Calculated properties

Q: What does PET-OMAD-S (machine-learned potential) give for Hg4SSe2Te in Amm2?
A: The cell volume V is 469.7 Å³, the number of formula units Z is 2 and the volume per atom is 29.35 Å³.

Q: What does r²SCAN give for TiVB2P in R3m?
A: The cell volume V (hexagonal axes) is 158.6 Å³ and the number of atoms in the cell is 15.

Task: estimate the GFN1-xTB (tight binding) result for V3C in Cmcm (remark: doubtful: it relaxed to a cell whose proportions differ from the given one's by over 8%).
Answer: cell volume V (Z = 4) 185.8 Å³ and volume per atom 11.61 Å³

Q: What does r²SCAN give for Al5P2As3 in I-4m2?
A: The cell volume V is 438.3 Å³ and the number of formula units Z is 2.